{"formula": "Fe2Co2In", "sg": "No. 166", "xc": "PET-OMat-S (machine-learned potential)", "elastic constant C44 [GPa]": 55.07, "Hill-averaged Poisson ratio": 0.322, "longitudinal sound speed in the polycrystalline material [km/s]": 5.134, "polycrystalline shear wave velocity [km/s]": 2.629, "Debye temperature from elastic wave velocities [K]": 371.7}